Calculated properties

r2SCAN+rVV10 gives NdFeTe₃ (Pmc2₁) a unit cell volume of 574.4 Å³, a number of formula units Z of 4 and a volume per atom of 28.72 Å³.
MACE-MPA-0 (machine-learned potential) predicts that Cs₄CrGeBr₁₂ (R3̄m) has a unit cell volume (hexagonal axes, 54 atoms) of 2043 Å³.
DFT-PBE gives TbMg₉ (R3̄m) a unit cell volume (hexagonal axes) of 1422 Å³, a number of atoms in the cell of 60 and a volume per atom of 23.70 Å³.
DFT-r2SCAN gives CdAlTlTe₄ (I4̄) a volume of the unit cell (14 atoms) of 487.7 Å³.
MACE-MPA-0 (machine-learned potential) gives Ti₃ZrRu₄ (C2/m) a unit cell volume (32 atoms) of 492.1 Å³ and a volume per atom of 15.38 Å³.
r2SCAN+rVV10 predicts that full-Heusler Ba₂AuSb has a cell volume V of 551.0 Å³ and a number of atoms in the cell of 16.
PET-OMat-S (machine-learned potential) gives orthorhombic perovskite bismuth indate (Pna2₁) a unit cell volume of 291.9 Å³ and a number of atoms in the cell of 20.
DFT-r2SCAN predicts that Pd₃Pt₃Zn₂ (Pmmm) has a cell volume of 117.1 Å³ and a number of atoms in the cell of 8.
PET-OMat-S (machine-learned potential) gives V₄CN₃ (Pm3̄m) a volume of the unit cell of 70.70 Å³ and a number of formula units Z of 1.
DFT-HSE06 gives Cd3Mg2Se5 (R3m) a volume of the unit cell (hexagonal axes) of 838.5 Å³ and a number of formula units Z of 3.
DFT (LDA) gives La₂Au₃AlSn₄ (P4̄m2) a unit cell volume of 232.0 Å³ and a number of formula units Z of 1.
DFT-PBEsol predicts that La2ScBiO6 (R3) has a unit cell volume (hexagonal axes, Z = 3) of 451.7 Å³.
BLYP gives SmPO4 (P21/c) a volume of the conventional unit cell of 302.9 Å³ and a number of formula units Z of 4.
DFT-PBE gives CSi₅ (C2/m) a unit-cell volume (24 atoms) of 413.6 Å³.
PET-MAD-S 1.6 (machine-learned potential) gives Na4AsF (R-3m) a conventional cell volume (hexagonal axes) of 365.4 Å³ and a number of atoms in the cell of 18.
MS-PBEl predicts that Ti₂NiH₂ (I4/mmm) has a cell volume V (Z = 2) of 96.94 Å³.
DFT-r2SCAN gives K₃LaBi₂O₆ (P3̄m1) a cell volume V of 247.3 Å³ and a number of formula units Z of 1.
DFT-PBEsol gives SnSiO4 (P63) a volume of the unit cell of 230.2 Å³ and a number of atoms in the cell of 12.
PET-OMAD-S (machine-learned potential) predicts that tungsten mononitride (P6₃/mmc) has a cell volume (Z = 2) of 40.14 Å³.
DFT-r2SCAN predicts that Ir9O (Cmcm) has a cell volume V (Z = 4) of 568.0 Å³ and a volume per atom of 14.20 Å³.
DFT-PBEsol predicts that Ag₂SnCl₆ (Fm3̄m) has a unit cell volume (Z = 4) of 852.3 Å³ and a volume per atom of 23.68 Å³.
EAM (force field) gives C14 WFe₂ a cell volume of 153.6 Å³ and a number of atoms in the cell of 12.
DFT-PBEsol gives MgAl₇ (P6̄m2) a unit cell volume of 135.0 Å³ and a number of atoms in the cell of 8.
DFT-PBE predicts that NaTmO₂ (I4₁/amd) has a unit cell volume of 216.4 Å³ and a number of atoms in the cell of 16.
DFT-r2SCAN predicts that KCoS₂ (R3m) has a unit cell volume (hexagonal axes) of 220.2 Å³, a number of atoms in the cell of 12 and a volume per atom of 18.35 Å³.
PET-MAD-S 1.6 (machine-learned potential) predicts that Sr2Hf2O5Te (I422) has a unit cell volume (Z = 2) of 331.0 Å³.
MACE-MPA-0 (machine-learned potential) gives NiPt₃Si₄ (I4mm) a unit cell volume (Z = 2) of 221.1 Å³.
DFT-r2SCAN gives NaBa4Be2Zr2B6O18Cl3 (P42nm) a unit cell volume of 1067 Å³, a number of formula units Z of 2 and a volume per atom of 14.82 Å³.
MS-PBEl predicts that Os₄Si₃Ge (R3) has a cell volume V (hexagonal axes, 24 atoms) of 327.2 Å³.
SevenNet-l3i5 (machine-learned potential) predicts that Mo₃W₃Si₂ (R32) has a cell volume (hexagonal axes) of 365.6 Å³ and a number of formula units Z of 3.
DFT-r2SCAN gives NbPt₂Al (P4/mmm) a cell volume (Z = 1) of 60.90 Å³.
BEEF-vdW gives skippenite (Bi₂Se₂Te) (R3̄m) a volume of the conventional unit cell (hexagonal axes, Z = 3) of 511.2 Å³.